DFT results

crystal	space group	case	functional	donor ionisation energy E$_C$ − E$_D$ calculated with HSE06 [eV]	E$_A$ − E$_{VBM}$ of the defect (HSE06) [eV]
GeSeS	C2/c	S vacancy	the study of a defect in HSE06 (with r2SCAN+rVV10's lattice and size correction)	2.47	2.25